Simulation summary

r2SCAN+rVV10 run on monoclinic NiKO (space group C2/m) finished: unit cell volume (Z = 4) = 247.2 Å³
rev-vdW-DF2 run on orthorhombic ReWTeSe3 (space group Pmn2_1) finished: unit cell volume (Z = 2) = 267.5 Å³
DFT (PBE) run on velikite (SnHgCu2S4) finished: conventional cell volume = 351.7 Å³, number of formula units Z = 2, volume per atom = 21.98 Å³
PET-OMat-S (machine-learned potential) run on cubic Al6Mn2YLa (space group Fm-3m) finished: volume of the unit cell = 773.2 Å³, number of atoms in the cell = 40
r2SCAN+rVV10 run on monoclinic RbHSe (space group P2_1/m) finished: unit cell volume (Z = 2) = 169.1 Å³
r2SCAN meta-GGA run on orthorhombic MoTi3Si8 (space group Amm2) finished: volume of the conventional unit cell = 338.4 Å³, number of atoms in the cell = 24, volume per atom = 14.10 Å³
r2SCAN+rVV10 run on tetragonal Zn2Pt2Cs (space group I4/mmm) finished: unit-cell volume = 210.5 Å³, number of formula units Z = 2
HSE06 hybrid DFT run on monoclinic Bi3Sb2S (space group C2/m) finished: volume of the conventional unit cell (12 atoms) = 352.9 Å³, volume per atom = 29.41 Å³